Computed values

1. orthorhombic ScVB3 (scandium vanadium boride) in Cmcm, orthorhombic: r2SCAN Sc 3d contribution to N(E_F) in states per eV per Sc atom 0.53, V 3d contribution to N(E_F) in states per eV per V atom 1.02, B 2p contribution to N(E_F) in states per eV per B atom 0.096
2. orthorhombic Pd-In-Ga compound Pd3In2Ga2 in Immm, orthorhombic: r2SCAN Pd 4d contribution to N(E_F) in states per eV per Pd atom 0.20, In 5s contribution to N(E_F) in states per eV per In atom 0.074, In 5p contribution to N(E_F) in states per eV per In atom 0.27, Ga 4s contribution to N(E_F) in states per eV per Ga atom 0.091, Ga 4p contribution to N(E_F) in states per eV per Ga atom 0.27